rhombohedral LiScS₂(10-14) surface (space group R-3m) (outermost layer LiScS₂, subsurface LiScS₂) was studied in DFT-r2SCAN, where its tensile surface stress averaged over directions equals 0.9 N/m.